DFT results

crystal & symmetry & functional & result \\
\hline
Y$_{2}$Zn$_{3}$Sn$_{3}$ & Pmmm & r²SCAN & unscreened Drude plasma frequency ħω_p 5.60 eV; smallest principal Drude plasma energy ħω_p 5.33 eV; position of the lowest plasmon resonance 13.74 eV; negative of the ratio of the real to the imaginary part of the permittivity at 633 nm 0.49; fraction of incident sunlight absorbed by an opaque specimen 29 %; luminous transmittance T$_{lum}$ for a 10 nm thin film 17 % \\
La$_{2}$RuP & Amm2 & r²SCAN & optical dielectric constant (real part, 633 nm) 1.8; imaginary permittivity ε″ at 633 nm 22 \\
Ca$_{2}$CoF$_{6}$ & P2$_{1}$/c & r2SCAN+U & phonon free energy F$_{ph}$(50 K) 47 meV/atom; phonon free energy F$_{ph}$(100 K) 45 meV/atom; phonon free energy F$_{ph}$(200 K) 34 meV/atom; phonon free energy F$_{ph}$(298 K) 13 meV/atom; phonon free energy F$_{ph}$(600 K) -91 meV/atom; phonon free energy F$_{ph}$(1000 K) -288 meV/atom \\
LaMg$_{2}$Sb$_{2}$ & P$\bar{3}$m1 & r2SCAN+rVV10 & number of electrons in occupied 5p states per Sb atom 4.5; antimony 5p band centre (filled states only, Fermi level at zero) -3.42 eV \\